Compound; Symmetry; Functional; Remark; Result
V3Mn3Sn2; Pm, no. 6; r²SCAN; "doubtful; another spin order may be lower"; total spin moment 6.76 μB/formula unit
Ca3La2YO3(BO3)3; C2, no. 5; r²SCAN; -; magnetic moment 0.00 μB per formula unit